Calculated properties

[PET-OMAD-S+D3(BJ) (machine-learned potential)] GaAl3BAs5 in R3m, no. 160: heat of formation = -0.15 eV atom⁻¹
[DFT (r2SCAN)] MgIrAl in P-62m, no. 189: abs. cross section per particle volume (small sphere in water, 400–700 nm) = 15 μm²/μm³, abs. cross section per particle volume (small sphere in water, 700–1350 nm) = 4.2 μm²/μm³